{"compound": "Nb12PdGa3", "space_group": "Pmmm", "method": "DFT (r2SCAN)", "E_hull [meV/atom]": 39, "crystal binding energy relative to isolated atoms [eV atom⁻¹]": 5.84, "N(EF) [per eV per atom]": 1.29, "band-structure Sommerfeld coefficient γ_band [mJ/(mol K²)]": 48.8, "crystallographic density Dx [g/cc]": 8.62}
{"compound": "RhPtTe4", "space_group": "P2/m", "method": "r²SCAN+rVV10", "E_hull [meV/atom]": 2, "crystal binding energy relative to isolated atoms [eV atom⁻¹]": 4.12, "N(EF) [per eV per atom]": 0.26, "band-structure Sommerfeld coefficient γ_band [mJ/(mol K²)]": 3.66, "crystallographic density Dx [g/cc]": 9.14, "formation energy E_f calculated with spin–orbit coupling (SOC) [eV atom⁻¹]": -0.448}
{"compound": "La3SrGe8", "space_group": "P-4m2", "method": "DFT (r2SCAN)", "E_hull [meV/atom]": 26, "crystal binding energy relative to isolated atoms [eV atom⁻¹]": 4.41, "N(EF) [per eV per atom]": 0.45, "band-structure Sommerfeld coefficient γ_band [mJ/(mol K²)]": 12.8, "crystallographic density Dx [g/cc]": 6.14}
{"compound": "SnRh3LaB", "space_group": "Cmcm", "method": "DFT (r2SCAN)", "E_hull [meV/atom]": 86, "crystal binding energy relative to isolated atoms [eV atom⁻¹]": 5.62, "N(EF) [per eV per atom]": 0.36, "band-structure Sommerfeld coefficient γ_band [mJ/(mol K²)]": 5.10, "crystallographic density Dx [g/cc]": 8.63, "formation energy E_f calculated with spin–orbit coupling (SOC) [eV atom⁻¹]": -0.668}